{"compound": "Li₂BeO₂", "space_group": "Iba2, no. 45", "system": "compare: structure", "method": "RPBE against the same structure", "E − E_ref (RPBE, ref: lower-energy structure in the trial report) [meV atom⁻¹]": 29}
{"compound": "Ti₂ZnN MAX phase", "system": "compare: structure", "method": "RPBE against the same structure", "E − E_ref (RPBE, ref: lower-energy structure in the trial report) [meV atom⁻¹]": 22}